[PBE+U] KBaVO3 (space group Cmce): magnetic moment = 0.00 μB per formula unit
[r2SCAN] NaZr2S3 (space group P-3m1): magnetic moment = 0.00 μB per formula unit
[PBE] Ba2CaUO6 (space group P2_1/c): magnetic moment = 0.00 μB per formula unit
[r2SCAN] Ba5Hf2S11 (space group P-1): magnetic moment = 0.00 μB per formula unit
[PBE] D019 Ti3Ga (space group P6_3/mmc): magnetic moment = 0.00 μB per formula unit
[r2SCAN] Hf2V3Si (space group R-3m): magnetic moment = 0.00 μB per formula unit
[WC] Sr2RhO4 (space group I4/mmm): magnetic moment = 1.04 μB per formula unit
[r2SCAN] AlTaO4 (space group I4_1md): magnetic moment = 0.00 μB per formula unit
[r2SCAN+rVV10] Pb6Se5 (space group C2/m): magnetic moment = 0.00 μB per formula unit
[r2SCAN+rVV10] EuBi3O4Br4 (space group P4mm) (remark: the magnetic order is undecided): magnetic moment = 6.0 μB per formula unit
[PBE+U] Pb2TiCrO6 (space group P4/mmm) (remark: another spin order may be lower): magnetic moment = 2.14 μB per formula unit
[vdW-DF-cx] Mn2Ni4PbGa (space group R-3m) (remark: another spin order may be lower): magnetic moment = 8.09 μB per formula unit